Simulation summary

compound, space group, method, result
sodium thallium fluoride Na₃TlF₇, Cm, r²SCAN, principal component of the electric field gradient at the thallium site -9.97 ×10²¹ V/m²; Tl quadrupolar asymmetry parameter ηQ 0.17
mercury gallium aluminum sulfide HgGaAlS₄, I4̄, r²SCAN, principal component of the electric field gradient at the gallium site 0.94 ×10²¹ V/m²; Ga quadrupolar asymmetry parameter ηQ 0.00; magnitude of CQ(Ga) 3.87 MHz; Ga NQR frequency ν_NQR (highest line) 1.93 MHz; principal component of the electric field gradient at the aluminum site -0.43 ×10²¹ V/m²; Al quadrupolar asymmetry parameter ηQ 0.00
Mn₂Ti₃SbP₆O₂₄, R3, r2SCAN+U, principal component of the electric field gradient at the antimony site -3.87 ×10²¹ V/m²; Sb quadrupolar asymmetry parameter ηQ 0.00; magnitude of CQ(Sb) 50.8 MHz; Sb NQR frequency ν_NQR (highest line) 15.2 MHz
Nb-V-Au compound NbVAu, P1̄, r²SCAN, principal component of the electric field gradient at the niobium site 3.18 ×10²¹ V/m²; Nb quadrupolar asymmetry parameter ηQ 0.06; magnitude of CQ(Nb) 24.6 MHz; Nb NQR frequency ν_NQR (highest line) 4.10 MHz; principal component of the electric field gradient at the vanadium site -1.73 ×10²¹ V/m²; V quadrupolar asymmetry parameter ηQ 0.41